Compound; Space group; System; Functional; Remark; Result
hafnon (hafnium(IV) silicate); -; N_O; PBE0; "N_O(+5) may not be converged; the host may rearrange around N_O(+5)"; transition level above valence band (+5/+2) 1.32 eV
KSb; P21/c; C on Sb's site, site 4e at 0.32 0.6 0.29; r²SCAN+rVV10 with HSE06 band edges; -; "transition level above valence band (+1/0) 0.27 eV; transition level below conduction band (+1/0) 0.96 eV; transition level above valence band (0/-1) 0.98 eV; transition level below conduction band (0/-1) 0.25 eV"
monoclinic zinc metasilicate pyroxene; -; N_O, Wyckoff site 8f, x = 0.14, y = 0.47, z = 0.47; r²SCAN with HSE06 band edges; -; "transition level above valence band (+1/0) 1.15 eV; transition level below conduction band (+1/0) 4.40 eV; transition level above valence band (0/-1) 2.36 eV; transition level below conduction band (0/-1) 3.19 eV"
CuBSe2; Pna21; B_Se, site at 0.11 0.14 0.61, multiplicity 4, Wyckoff letter a; r²SCAN with HSE06 band edges; further charges may be stable; "transition level above valence band (+1/-1) 0.27 eV; transition level below conduction band (+1/-1) 2.34 eV; transition level above valence band (-1/-3) 1.79 eV; transition level below conduction band (-1/-3) 0.82 eV"
AgAl3As2Se2; P-4m2; As on Al's site, site 1d at 0 0 0.5; DFT-HSE06; further charges may be stable; "transition level above valence band (+1/0) 0.94 eV; transition level below conduction band (+1/0) 1.12 eV"
Mg2GeSe4; Pnma; Se vacancy, site 8d at 0.17 0.52 0.25; r²SCAN with HSE06 band edges; further charges may be stable; "transition level above valence band (+2/+1) 0.71 eV; transition level below conduction band (+2/+1) 1.72 eV; transition level above valence band (+1/0) 0.77 eV; transition level below conduction band (+1/0) 1.66 eV"
Hf3ZrO8; P-1; interstitial Zr; r²SCAN with HSE06 band edges; further charges may be stable; "transition level above valence band (+4/+3) 2.99 eV; transition level below conduction band (+4/+3) 2.53 eV; transition level above valence band (+3/+2) 3.59 eV; transition level below conduction band (+3/+2) 1.92 eV; transition level above valence band (+2/+1) 4.02 eV; transition level below conduction band (+2/+1) 1.49 eV"
double perovskite Ca2ScSbO6; -; Sc_Sb; r²SCAN with HSE06 band edges; further charges may be stable; "transition level above valence band (-1/-2) 1.50 eV; transition level below conduction band (-1/-2) 4.28 eV"